When BaNdCuO2(BO3) (P4bm) is calculated with r2SCAN, the valence-band hole effective mass within the ab plane is 0.40 m_e.
We ran r2SCAN on NbAuGa (P2<sub>1</sub>/m) and found that its Fermi-level density of states is 0.35 per eV per atom.
We ran r2SCAN+rVV10 on K<sub>2</sub>LaCl<sub>5</sub> (Pnma) (remark: without LO-TO splitting) and found that its top zone-centre optical mode is 249 1/cm.
When Mg<sub>6</sub>PdAg<sub>2</sub> (P-3m1) is calculated with r2SCAN, the formation energy per atom is -0.2 eV atom⁻¹.